Simulation summary

Formula	Space group	Functional	abs. cross section per particle volume (small sphere in water, 400–700 nm) [μm²/μm³]	abs. cross section per particle volume (small sphere in water, 700–1350 nm) [μm²/μm³]
YZr$_{2}$Ni$_{9}$	P4/mmm	r²SCAN	8.2	1.5